InPSe2S2 (space group P1) was studied in r2SCAN+rVV10, where its energy separation ΔE to the next valence band equals 0.42 eV.
NbH (space group Cccm) was studied in r²SCAN, where its mass per unit volume equals 7.519 g/cm³, its mean nearest-neighbor separation equals 1.931 Å, its a-axis lattice constant equals 3.502 Å, its b-axis length equals 4.837 Å, its cell parameter along the c axis equals 4.897 Å and its average distance from the Nb site to its 4 nearest neighbors equals 1.931 Å. When NbH (phase not stated) is measured, the density is 7.6 g/cm³.
Within PET-OMAD-S (machine-learned potential), cubic BaF<sub>2</sub> (space group Fm-3m, no. 225) (started as fluorite) is found to have an incompressibility of 64 GPa. In experiments on it, the bulk modulus is 57 GPa (cubic, polycrystal, 293 K).
Pd<sub>8</sub>GeAs<sub>2</sub> (space group C2/m, no. 12) was studied in r²SCAN, where its size of the As NMR quadrupolar coupling C<sub>Q</sub> equals 24.3 MHz and its highest-frequency As NQR line equals 13.5 MHz.
Tl8SnO6 (space group R-3) was studied in r2SCAN+rVV10, where its energy above hull (E<sub>hull</sub>) equals 56 meV/atom, its cohesive energy per atom equals 3.52 eV atom⁻¹, its mass per unit volume equals 10 g/cm³ and its E<sub>form</sub> (SOC) equals -0.827 eV atom⁻¹.
Within r2SCAN+U, KMnP<sub>4</sub>O<sub>12</sub> (space group C2/m, no. 12) is found to have an electron effective mass for density of states calculations of 17 m₀, an effective DOS N<sub>c</sub> (T = 300 K) of 1.7e+21 cm⁻³, a spacing of the two lowest conduction bands in the spin channel of the CBM of 0.00 eV, a hole DOS mass m<sub>dh</sub> of 19 m₀, an effective DOS N<sub>v</sub> (T = 300 K) of 2e+21 cm⁻³ and a splitting between the top valence band and the next same-spin band of 0.00 eV.
Within r2SCAN+rVV10, Ba3Ag3InTe6 (space group Cmc21) is found to have an E<sub>form</sub> of -1.12 eV atom⁻¹.
MnSiN<sub>2</sub> (space group Pca2<sub>1</sub>, no. 29) was studied in Boltzmann equation in r2SCAN (remark: without scattering by spins), where its κ<sub>L</sub>,max/κ<sub>L</sub>,min at 300 K (r2SCAN, BTE) equals 1.13, its lattice thermal conductivity along the least conductive direction at 300 K (r2SCAN) equals 37.6 W/m·K and its orientation-averaged phonon thermal conductivity at 300 K from r²SCAN Boltzmann transport calculations equals 39.43 W/m·K.
Within r²SCAN, the BeTiO<sub>3</sub>/GaN interface (remark: a learned potential made the glass) is found to have a mass density of the insulator of 3.005 g/cm³ and an electronic dielectric constant of the gate insulator of 3.863.
Within r²SCAN, Sr<sub>3</sub>Cu<sub>2</sub>In<sub>3</sub> (space group C2/m, no. 12) is found to have a ratio of absorption cross-section to particle volume for a small sphere suspended in water at wavelengths of 400 to 700 nm of 32 μm²/μm³ and a ratio of absorption cross-section to particle volume for a small sphere suspended in water at wavelengths of 700 to 1350 nm of 5.8 μm²/μm³.
Within HSE06 with spin–orbit coupling, positive charge carriers (holes) in BaCa<sub>2</sub>(AsO<sub>4</sub>)<sub>2</sub> (space group R-3, no. 148) (remark: The holes are so heavy that they may hop rather than move in bands, which the calculation assumes) is found to have a peak τ-scaled power factor σS²/τ at 300 K of 14 ×10¹⁰ W/(m K² s), a peak τ-scaled power factor σS²/τ at 600 K of 14 ×10¹⁰ W/(m K² s) and a peak τ-scaled power factor σS²/τ at 900 K of 13 ×10¹⁰ W/(m K² s).
MoB4 (space group P63/mmc) was studied in HSE06, where its mean atomic volume equals 8.1 Å3/atom.